DFT results

According to r²SCAN+D4, Heusler Ni₂ZrSn has a unit cell volume (16 atoms) of 244.0 Å³.
At the PBEsol level, Ti₃Co₂Ga₃ (space group P-62m) shows a unit-cell volume of 111.5 Å³ and a number of formula units Z of 1.
At the r²SCAN+rVV10 level, Mn₂Au₃Sb₃ (space group C2/m) shows a cell volume of 685.4 Å³ and a number of atoms in the cell of 32.
According to r2SCAN, Hg₂Zn₂STe₃ (space group Pmmm) has a cell volume V (8 atoms) of 196.6 Å³.
According to r2SCAN, InTi₂OTe₂ (space group P4/mmm) has a unit cell volume (Z = 1) of 139.6 Å³.
At the HISS level, MgCuCd₂Se₄ (space group I-42m) shows a cell volume V (Z = 2) of 411.8 Å³ and a volume per atom of 25.74 Å³.
According to r2SCAN, Ta₂CN (space group P6₃/mmc) has a cell volume V of 88.80 Å³ and a number of atoms in the cell of 8.
At the HISS level, Gd₂MnCo₂ (space group Immm) (remark: not the ground state; doubtful: it relaxed to a cell whose proportions differ from the given one's by over 8%) shows a unit cell volume of 227.0 Å³, a number of atoms in the cell of 10 and a volume per atom of 22.70 Å³.